SrMg<sub>2</sub>Ni in #63 / BEEF-vdW / unit cell volume (Z = 4) 393.0 Å³